- CdB2GeO6 [R-3]: r²SCAN cell volume V (hexagonal axes, 30 atoms) 290.8 Å³
- Ta2Mn3Co [R-3m, No. 166]: r²SCAN conventional cell volume (hexagonal axes) 228.9 Å³, number of atoms in the cell 18
- Sn5S2Se4Te4 [P3m1, No. 156]: r2SCAN+D3(BJ) unit cell volume (15 atoms) 419.2 Å³, volume per atom 27.94 Å³
- BiSc3Te2 [Immm]: r2SCAN+D4 volume of the unit cell (Z = 2) 308.6 Å³
- Re3FePdNi3 [P4mm, No. 99]: GGA-PBEsol unit cell volume (8 atoms) 100.6 Å³
- Ti5CN4 [R-3m]: r²SCAN unit cell volume (hexagonal axes) 288.3 Å³, number of atoms in the cell 30
- Mg2Hg2ZnSe5 [Imm2, No. 44]: GGA-PBEsol volume of the conventional unit cell 528.9 Å³, number of atoms in the cell 20
- KAuCdS2 [P2/c, No. 13]: mBEEF cell volume 269.9 Å³, number of atoms in the cell 10